Computed values

[HSE06 with spin–orbit coupling] Tl₄GeS₄ in Cc, p-type carriers: thermoelectric power at 900 K and a carrier density of 1e+18 cm⁻³ = 739 μV/K, thermoelectric power at 900 K and a carrier density of 1e+19 cm⁻³ = 540 μV/K, thermoelectric power at 900 K and a carrier density of 1e+20 cm⁻³ = 341 μV/K, thermoelectric power at 900 K and a carrier density of 1e+21 cm⁻³ = 138 μV/K
[HSE06 with spin–orbit coupling] Ag₃P₁₁ in Cm, p-type carriers: thermoelectric power at 900 K and a carrier density of 1e+18 cm⁻³ = 538 μV/K, thermoelectric power at 900 K and a carrier density of 1e+19 cm⁻³ = 343 μV/K, thermoelectric power at 900 K and a carrier density of 1e+20 cm⁻³ = 168 μV/K, thermoelectric power at 900 K and a carrier density of 1e+21 cm⁻³ = 72 μV/K
[r²SCAN with spin–orbit coupling] KC3O3 in Fddd, holes (remark: The undoped crystal's own electrons and holes change the coefficient by 10 μV/K or more up to 10¹⁸ per cm³ at 900 K, and the second set's often at heavier doping and lower temperature too. Those values hang on the gap, and on giving electrons and holes the same relaxation time. r2SCAN usually makes a gap too narrow. HSE06 gives these bands a gap of 1.79 eV; The holes are so heavy that they may hop rather than move in bands, which the calculation assumes): thermoelectric power at 900 K and a carrier density of 1e+18 cm⁻³ = 609 μV/K, thermoelectric power at 900 K and a carrier density of 1e+19 cm⁻³ = 589 μV/K, thermoelectric power at 900 K and a carrier density of 1e+20 cm⁻³ = 393 μV/K, thermoelectric power at 900 K and a carrier density of 1e+21 cm⁻³ = 191 μV/K
[HSE06 with spin–orbit coupling] Ge2Se3S in Cm, electrons: thermoelectric power at 900 K and a carrier density of 1e+18 cm⁻³ = -556 μV/K, thermoelectric power at 900 K and a carrier density of 1e+19 cm⁻³ = -359 μV/K, thermoelectric power at 900 K and a carrier density of 1e+20 cm⁻³ = -177 μV/K, thermoelectric power at 900 K and a carrier density of 1e+21 cm⁻³ = -84 μV/K
[r²SCAN with spin–orbit coupling] NaCl-type lanthanum antimonide, electrons in the conduction band (remark: The undoped crystal's own electrons and holes change the coefficient by 10 μV/K or more up to 10²⁰ per cm³ at 300 K, up to 10²⁰ at 600 K and up to 10²⁰ at 900 K, and the second set's often at heavier doping and lower temperature too. Those values hang on the overlap, and on giving electrons and holes the same relaxation time. r2SCAN can close a real gap. HSE06 gives these bands no gap): thermoelectric power at 900 K and a carrier density of 1e+18 cm⁻³ = -26 μV/K, thermoelectric power at 900 K and a carrier density of 1e+19 cm⁻³ = -27 μV/K, thermoelectric power at 900 K and a carrier density of 1e+20 cm⁻³ = -40 μV/K, thermoelectric power at 900 K and a carrier density of 1e+21 cm⁻³ = -61 μV/K
[r²SCAN with spin–orbit coupling] Ta₂NiRuSn₂ in I-42d, p-type carriers (remark: The undoped crystal's own electrons and holes change the coefficient by 10 μV/K or more up to 10¹⁹ per cm³ at 600 K and up to 10²⁰ at 900 K, and the second set's often at heavier doping and lower temperature too. Those values, of which some even have their sign reversed, hang on the gap, and on giving electrons and holes the same relaxation time. HSE06 gives these bands a gap of 0.64 eV): thermoelectric power at 900 K and a carrier density of 1e+18 cm⁻³ = -69 μV/K, thermoelectric power at 900 K and a carrier density of 1e+19 cm⁻³ = 79 μV/K, thermoelectric power at 900 K and a carrier density of 1e+20 cm⁻³ = 290 μV/K, thermoelectric power at 900 K and a carrier density of 1e+21 cm⁻³ = 179 μV/K
[HSE06 with spin–orbit coupling] Al5P3Se3 in Pmm2, holes: thermoelectric power at 900 K and a carrier density of 1e+18 cm⁻³ = 657 μV/K, thermoelectric power at 900 K and a carrier density of 1e+19 cm⁻³ = 458 μV/K, thermoelectric power at 900 K and a carrier density of 1e+20 cm⁻³ = 261 μV/K, thermoelectric power at 900 K and a carrier density of 1e+21 cm⁻³ = 72 μV/K
[r²SCAN with spin–orbit coupling] Li₄RhH₅ in I4/mmm, electrons in the conduction band (remark: The undoped crystal's own electrons and holes change the coefficient by 10 μV/K or more up to 10²¹ per cm³ at 300 K, up to 10²¹ at 600 K and up to 10²¹ at 900 K, and the second set's often at heavier doping and lower temperature too. Those values hang on the overlap, and on giving electrons and holes the same relaxation time. r2SCAN can close a real gap): thermoelectric power at 900 K and a carrier density of 1e+18 cm⁻³ = -2 μV/K, thermoelectric power at 900 K and a carrier density of 1e+19 cm⁻³ = -2 μV/K, thermoelectric power at 900 K and a carrier density of 1e+20 cm⁻³ = -2 μV/K, thermoelectric power at 900 K and a carrier density of 1e+21 cm⁻³ = -1 μV/K
[r²SCAN with spin–orbit coupling] ordered ZnSnAs₁.₅P₀.₅ in C2, electrons in the conduction band (remark: The undoped crystal's own electrons and holes change the coefficient by 10 μV/K or more up to 10¹⁸ per cm³ at 900 K, and the second set's often at heavier doping and lower temperature too. Those values hang on the gap, and on giving electrons and holes the same relaxation time. r2SCAN usually makes a gap too narrow. HSE06 gives these bands a gap of 0.95 eV): thermoelectric power at 900 K and a carrier density of 1e+18 cm⁻³ = -284 μV/K, thermoelectric power at 900 K and a carrier density of 1e+19 cm⁻³ = -195 μV/K, thermoelectric power at 900 K and a carrier density of 1e+20 cm⁻³ = -173 μV/K
[r²SCAN with spin–orbit coupling] anti-Ruddlesden-Popper Ca₄Sb₂O, p-type carriers: thermoelectric power at 900 K and a carrier density of 1e+18 cm⁻³ = 579 μV/K, thermoelectric power at 900 K and a carrier density of 1e+19 cm⁻³ = 387 μV/K, thermoelectric power at 900 K and a carrier density of 1e+20 cm⁻³ = 200 μV/K, thermoelectric power at 900 K and a carrier density of 1e+21 cm⁻³ = 70 μV/K
[r²SCAN with spin–orbit coupling] Ba₅Zn₂(BO₃)₄F₂ in C2/c, p-type carriers (remark: The holes are so heavy that they may hop rather than move in bands, which the calculation assumes): thermoelectric power at 900 K and a carrier density of 1e+18 cm⁻³ = 832 μV/K, thermoelectric power at 900 K and a carrier density of 1e+19 cm⁻³ = 633 μV/K, thermoelectric power at 900 K and a carrier density of 1e+20 cm⁻³ = 435 μV/K, thermoelectric power at 900 K and a carrier density of 1e+21 cm⁻³ = 242 μV/K
[r²SCAN with spin–orbit coupling] Ag2In2Se3S in C2, electrons (remark: The undoped crystal's own electrons and holes change the coefficient by 10 μV/K or more up to 10¹⁸ per cm³ at 900 K, and the second set's often at heavier doping and lower temperature too. Those values hang on the gap, and on giving electrons and holes the same relaxation time. r2SCAN usually makes a gap too narrow. HSE06 gives these bands a gap of 1.15 eV): thermoelectric power at 900 K and a carrier density of 1e+18 cm⁻³ = -312 μV/K, thermoelectric power at 900 K and a carrier density of 1e+19 cm⁻³ = -181 μV/K, thermoelectric power at 900 K and a carrier density of 1e+20 cm⁻³ = -68 μV/K